First-principles data

compound & symmetry & system & functional & remark & result \\
\hline
CaZrNb2O8 & I-4m2 & +1.5% shear strain between [110] and [001] & DFT-r2SCAN & - & computed direct gap E$_g$,dir 3.671 eV \\
K$_3$Am(PO$_4$)$_2$ & #11 & - & DFT-r2SCAN & - & minimum phosphorus–oxygen bond distance d$_{min}$ 1.52 angstrom; minimum americium–oxygen bond distance d$_{min}$ 2.33 angstrom; minimum potassium–oxygen bond distance d$_{min}$ 2.64 angstrom \\
Ca$_2$Pd$_3$AgSn$_4$ & #115 & - & LAK & doubtful: the k-mesh, or the interpolation on it, may be too coarse & density of states N(E) averaged over approximately E$_F$ ± 0.2 eV 0.406 states/eV per atom \\
GdNi$_2$O$_4$ & #15 & - & r²SCAN+U & - & average Gd Bader charge 2.19 e; average Ni Bader charge 1.29 e; average O Bader charge -1.19 e \\
Ba$_2$TiSnO$_6$ & #225 & lanthanum replacing barium ($\mathrm{La_{Ba}}$) & r²SCAN with HSE06 band edges & further charges may be stable & zero-phonon line for hole capture in charge state 0 3.74 eV; lattice relaxation energy for hole capture by the 0 charge state 0.82 eV; average phonon energy for hole capture in charge state 0 79 meV; lower limit on the Huang–Rhys factor for hole capture by a center of charge 0 10.3; classical hole capture barrier from the configuration coordinate diagram (initial charge 0) 2.60 eV; emission maximum assuming radiative hole capture by a center of charge 0 2.92 eV \\
Au2MnSn & P4/mmm & - & DFT-r2SCAN & - & maximum ρλ over the transport axes 16.0 ×10⁻¹⁶ Ω m²; spin polarisation of the current 9 % \\
BiNb$_3$(PO$_4$)$_6$ & #146 & - & DFT-r2SCAN & - & C$_{15}$ 1.3 GPa \\
L10 MnPt(001)/cubic Fe(100) & - & - & r²SCAN+rVV10 & - & minimum atom–atom distance between film and substrate 2.58 angstrom \\
NaSn$_2$(PO$_4$)$_3$ & #148 & - & DFT-r2SCAN & - & electronic part of the relative permittivity (ε$_{el}$) 2.66; ε$_{ionic}$ 4.28; index of refraction 1.63; double refraction 0.007; sub-bandgap reflectance 0.057; electronic polarisability 20.2 Å³ per formula unit \\
FeNi$_2$Ga & #123 & - & rVV10 & - & orbital part of the moment on the most strongly magnetic element 0.088 μ_B \\
NaLi$_3$TiTeSe$_3$ & #19 & (001) face & r²SCAN+rVV10 & - & surface formation energy 0.39 J/m2 \\
NaCr2PaO8 & I-4m2 & - & r²SCAN shifted to the HSE06 gap & - & refractive index extrapolated to infinite wavelength 2.22; electronic part of the relative permittivity (ε$_{el}$) 4.93; optical constant n at 589 nm 2.39; birefringence in the long-wavelength limit 0.041; double refraction for 589 nm light 0.002; threshold energy for direct absorption of 1 per micrometer 2.53 eV \\
orthorhombic AgCuS(010) on a tetragonal SrTiN$_2$(001) substrate & - & - & r²SCAN+rVV10 with HSE06 band edges & - & valence-band offset (AgCuS minus SrTiN$_2$) -0.723 eV; conduction-band offset (AgCuS minus SrTiN$_2$) -1.51 eV \\
Pd$_9$CuAg$_2$ & #123 & - & r²SCAN + spin-orbit coupling & - & magnetic anisotropy ΔE 0.0002 meV per magnetic atom; spin-only saturation magnetization μ₀M_s 0.06 T \\
Ca$_2$Rh$_5$Ga$_4$ & #69 & - & DFT-r2SCAN & - & C$_{11}$ 193 GPa; C$_{12}$ 61.1 GPa; C$_{13}$ 99.5 GPa; C$_{22}$ 143 GPa; C$_{23}$ 96.0 GPa; C$_{33}$ 190 GPa \\
Cs$_2$InF$_5$ & #123 & ε$_{biax}$ = +1.5% in the (001) plane, all other strains zero & RS-DDH & - & computed band-gap energy 9.83 eV \\
Ag$_2$CdSiTe$_4$ & #121 & cobalt replacing cadmium ($\mathrm{Co_{Cd}}$) & r²SCAN+rVV10 with HSE06 band edges & - & emission FWHM at 300 K for hole capture in charge state -1 0.20 eV \\
GaNbO4 & C2/m & Ga on Nb's site & r²SCAN with HSE06 band edges & - & photoluminescence linewidth at 300 K for recombination of a conduction-band electron with the defect in charge state -1 0.69 eV \\
ScHfZrCu & #99 & - & DFT-r2SCAN & - & unscreened plasma frequency 3.22 eV; v$_F$,rms 2.89 ×10⁵ m/s; interconnect figure of merit ρλ 14.3 ×10⁻¹⁶ Ω m²; smallest principal plasma frequency 2.70 eV; ħω_p (max) 3.45 eV; ρ$_{0λ}$ along the best axis 12.4 ×10⁻¹⁶ Ω m² \\
Rb$_2$Se$_2$ & #189 & chlorine replacing selenium ($\mathrm{Cl_{Se}}$), Wyck. 4h, x/a = 1/3, y/b = 2/3, z/c = 0.2, growth limit with the lowest defect E$_f$ & r²SCAN+rVV10 with HSE06 band edges & - & formation energy at the VBM for charge state +1 0.57 eV; formation energy at the VBM for charge state 0 0.59 eV; formation energy at the VBM for charge state -1 1.63 eV \\
NaCoGaF$_6$ & #163 & - & DFT-HSE06 & - & computed band-gap energy 5.10 eV \\
EuAl$_2$GaSi & #107 & - & DFT-PBEsol & - & net magnetization 1.37 μ_B/atom \\
Ag$_3$GeO$_4$ & #2 & - & DFT-r2SCAN & - & modulus of rigidity (G) 15 GPa; tensile modulus 42 GPa \\
PtGeO$_4$ & #10 & - & DFT-r2SCAN & - & α$_V$/3 at 300 K (r2SCAN, full QHA) 5.1 10⁻⁶/K; fraction of the positive contribution to thermal expansion canceled by modes with negative Grüneisen parameters at 300 K (r2SCAN) 0.00 % \\